Simulation summary

With r²SCAN, we obtain for Fr<sub>2</sub>PaF<sub>6</sub> (P-3m1, trigonal) an E above hull of 0.0 meV atom⁻¹, a D<sub>calc</sub> of 6.56 g/cm³ and an energy of formation including the spin-orbit interaction of -3.653 eV atom⁻¹.
With r²SCAN+U, we obtain for Sr<sub>2</sub>CuO<sub>2</sub>(CO<sub>3</sub>) (I-42m, tetragonal) an E above hull of 28 meV atom⁻¹ and a D<sub>calc</sub> of 4.78 g/cm³.
Calculations on RbNa<sub>3</sub>SnO<sub>4</sub> (I4<sub>1</sub>/a, tetragonal) with r²SCAN yield an E above hull of 8 meV atom⁻¹, an E<sub>coh</sub> per atom of 3.77 eV atom⁻¹, a D<sub>calc</sub> of 3.66 g/cm³ and an energy of formation including the spin-orbit interaction of -1.699 eV atom⁻¹.
With r²SCAN+rVV10, we obtain for Na<sub>2</sub>AgOsCl<sub>8</sub> (P2/m, monoclinic) an E above hull of 52 meV atom⁻¹, an E<sub>coh</sub> per atom of 3.18 eV atom⁻¹, a D<sub>calc</sub> of 3.58 g/cm³ and an energy of formation including the spin-orbit interaction of -1.135 eV atom⁻¹.